Simulation summary

## V₃BaS₆I₂ (space group P321, trigonal)
r2SCAN results
remark: the magnetic order is undecided
total magnetic moment per atom: 0.25 μ_B/atom

## NaNb₂S₄ (sodium niobium sulfide) (space group P3m1, trigonal)
r2SCAN+rVV10 results
remark: the magnetic order is undecided
total magnetic moment per atom: 0.00 μ_B/atom

## K₂TaO₄H (space group Cm, monoclinic)
r2SCAN results
total magnetic moment per atom: 0.00 μ_B/atom

## B19 PtTi
r2SCAN results
remark: the magnetic order is undecided
total magnetic moment per atom: 0.00 μ_B/atom

## Ba₂CoNbO₆ (barium cobalt niobium oxide) (space group I4/mmm, tetragonal)
r2SCAN+U results
total magnetic moment per atom: 0.00 μ_B/atom

## C₄H₂P₂OCl₄ (space group P-42₁m, tetragonal)
r2SCAN+D4 results
total magnetic moment per atom: 0.00 μ_B/atom

## Fr4BaU3O12 (space group Im-3)
r2SCAN results
total magnetic moment per atom: 0.00 μ_B/atom

## CsBiSb (space group C2/m)
r2SCAN+rVV10 results
total magnetic moment per atom: 0.00 μ_B/atom

## Ca-Ni-Pb compound Ca₁₃Ni₂Pb₂ (space group I4/mmm, tetragonal)
r2SCAN results
total magnetic moment per atom: 0.00 μ_B/atom

## LiGa₂F₇ (lithium gallium fluoride) (space group C222, orthorhombic)
r2SCAN results
total magnetic moment per atom: 0.00 μ_B/atom

## KTiF3 (space group R-3m)
r2SCAN+U results
total magnetic moment per atom: 0.00 μ_B/atom

## CrTaF₇ (chromium tantalum fluoride) (space group C2/c, monoclinic)
r2SCAN+U results
total magnetic moment per atom: 0.00 μ_B/atom

## ordered Cs₀.₅Li₁.₅Te (space group C2/m, monoclinic)
r2SCAN results
total magnetic moment per atom: 0.00 μ_B/atom

## CrVAsO6 (space group P42nm)
r2SCAN results
total magnetic moment per atom: 0.00 μ_B/atom

## WFeBaRaO₆ (space group I-4m2, tetragonal)
r2SCAN+U results
total magnetic moment per atom: 0.00 μ_B/atom

## BiScO₃ (bismuth scandium oxide) (space group Pnma, orthorhombic)
r2SCAN results
total magnetic moment per atom: 0.00 μ_B/atom

## Y2PdTe2 (space group P-4m2)
r2SCAN+rVV10 results
total magnetic moment per atom: 0.00 μ_B/atom

## Rb₂LiFeF₆ (rubidium lithium iron fluoride) (space group P-3m1, trigonal)
r2SCAN results
total magnetic moment per atom: 0.50 μ_B/atom

## Cu7Sb (space group I4/mmm)
r2SCAN results
total magnetic moment per atom: 0.00 μ_B/atom

## Y-Fe-Al compound Y₃Fe₈Al (space group R3m, rhombohedral)
r2SCAN results
total magnetic moment per atom: 1.37 μ_B/atom

## LaIO₄ (space group Pc, monoclinic)
r2SCAN+D4 results
total magnetic moment per atom: 0.00 μ_B/atom

## Mn₂As₂O₇ (space group P-31m, trigonal)
r2SCAN results
total magnetic moment per atom: 0.00 μ_B/atom

## Al₃Na₄BS₈ (space group P-4, tetragonal)
r2SCAN+rVV10 results
total magnetic moment per atom: 0.00 μ_B/atom

## BaZnSb₂ (barium zinc antimonide) (space group I4/mmm, tetragonal)
r2SCAN results
total magnetic moment per atom: 0.00 μ_B/atom